{"compound": "CoPdGe2Si2", "space_group": "R-3m", "method": "PBEsol", "volume of the conventional unit cell (hexagonal axes, 18 atoms) [Å³]": 270.7}
{"compound": "AlMo2VC2", "space_group": "P63/mmc", "method": "SevenNet-0 (machine-learned potential)", "volume of the conventional unit cell [Å³]": 143.9, "number of atoms in the cell": 12}
{"compound": "ZrSiC2", "space_group": "P63mc", "method": "PET-OMat-S (machine-learned potential)", "volume of the conventional unit cell [Å³]": 108.5, "number of atoms in the cell": 8}
{"compound": "Ir4P4Te3S", "space_group": "R3", "method": "HISS", "volume of the conventional unit cell (hexagonal axes) [Å³]": 626.1, "number of formula units Z": 3}
{"compound": "InCuAg4", "space_group": "P3m1", "method": "MACE-MPA-0 (machine-learned potential)", "volume of the conventional unit cell (Z = 1) [Å³]": 109.2}
{"compound": "RhLiNa2H6", "space_group": "Fm-3m", "method": "r²SCAN", "volume of the conventional unit cell [Å³]": 371.7, "number of atoms in the cell": 40}
{"compound": "C6H18B3Cl6N3Ge3", "space_group": "R3c", "method": "r²SCAN+D3(BJ)", "volume of the conventional unit cell (hexagonal axes, Z = 6) [Å³]": 3036}
{"compound": "Pt3Rb2S4", "space_group": "Fmmm", "method": "PBE", "volume of the conventional unit cell (36 atoms) [Å³]": 946.6}
{"compound": "Rh2USi2", "space_group": "P4/nmm", "method": "r²SCAN", "volume of the conventional unit cell (Z = 2) [Å³]": 166.1}
{"compound": "SnGe3Si2N8", "space_group": "Pm", "method": "PET-MAD-S 1.6 (machine-learned potential)", "volume of the conventional unit cell (14 atoms) [Å³]": 172.2}
{"compound": "Re3O8", "space_group": "Cmmm", "method": "PBE", "volume of the conventional unit cell [Å³]": 287.3, "number of formula units Z": 2, "volume per atom [Å³]": 13.06}
{"compound": "ZnAu2CdBa", "space_group": "F222", "method": "r²SCAN", "volume of the conventional unit cell [Å³]": 488.3, "number of atoms in the cell": 20}